First-principles data

ZnMn3O7·3H2O (#148) | r2SCAN+U+rVV10 | volume of the conventional unit cell (hexagonal axes) 1001 Å³ | number of atoms in the cell 120
CdSnO2 (#107) | PBE | volume of the conventional unit cell (Z = 2) 150.8 Å³
InSc3O6 (#7) | r2SCAN | volume of the conventional unit cell (Z = 2) 233.0 Å³
ZnCd5SSe5 (#146) | Stillinger-Weber (force field) | volume of the conventional unit cell (hexagonal axes, 36 atoms) 948.0 Å³
InAlPAs (R3m) | PET-OMat-S (machine-learned potential) | volume of the conventional unit cell (hexagonal axes) 298.9 Å³ | number of formula units Z 3 | volume per atom 24.91 Å³
BTe (#164) | SevenNet-0+D3(BJ) (machine-learned potential) (remark: doubtful: it relaxed to a cell whose proportions differ from the given one's by over 8%) | volume of the conventional unit cell (4 atoms) 77.35 Å³
GaZnBa (#187) | SevenNet-l3i5 (machine-learned potential) | volume of the conventional unit cell 88.78 Å³ | number of atoms in the cell 3
TaHgF6 (#12) | HSE06 | volume of the conventional unit cell (32 atoms) 689.0 Å³ | volume per atom 21.53 Å³
PdNiNa2F6 (#14) | r2SCAN+U | volume of the conventional unit cell (Z = 2) 237.6 Å³
AlVNb6 (#65) | TM | volume of the conventional unit cell (Z = 2) 271.7 Å³ | volume per atom 16.98 Å³
NbTa3As4P4 (#8) | PBEsol | volume of the conventional unit cell 399.8 Å³ | number of formula units Z 2
Sc5InN6 (Cmmm) | PBE | volume of the conventional unit cell (Z = 2) 283.2 Å³ | volume per atom 11.80 Å³
RbSnCl3 (rubidium tin trichloride) (#11) | PET-OMAD-S (machine-learned potential) | volume of the conventional unit cell (10 atoms) 320.9 Å³ | volume per atom 32.09 Å³
CrNaCs2F6 (#166) | PBE+U | volume of the conventional unit cell (hexagonal axes, 60 atoms) 1085 Å³
SrFe2As2O8 (R-3) | PBE+U | volume of the conventional unit cell (hexagonal axes, 39 atoms) 511.7 Å³ | volume per atom 13.12 Å³
Sc2Te (P-3m1) | MS-PBEl | volume of the conventional unit cell (3 atoms) 80.37 Å³
RuMoGeSi3 (P4mm) | LDA | volume of the conventional unit cell (Z = 1) 79.70 Å³
Tl4TeO3 (P-1) | r2SCAN+rVV10 | volume of the conventional unit cell 350.7 Å³ | number of formula units Z 2
9R-zinc sulfide | PBE | volume of the conventional unit cell (hexagonal axes, 18 atoms) 372.3 Å³
PdTeI2 (#11) | r2SCAN+D3(BJ) (remark: doubtful: this method may have relaxed the cell to another structure than the given one) | volume of the conventional unit cell 246.2 Å³ | number of atoms in the cell 8
Na2PbF6 (sodium hexafluoroplumbate) (#136) | r2SCAN | volume of the conventional unit cell (18 atoms) 269.1 Å³ | volume per atom 14.95 Å³
AuMo4 (#69) | EAM (force field) | volume of the conventional unit cell (20 atoms) 321.0 Å³
Pt7Co (#225) | MEAM (force field) | volume of the conventional unit cell 470.7 Å³ | number of atoms in the cell 32 | volume per atom 14.71 Å³
Pb3Nb2TiMg6 (#12) | r2SCAN | volume of the conventional unit cell 489.8 Å³ | number of formula units Z 2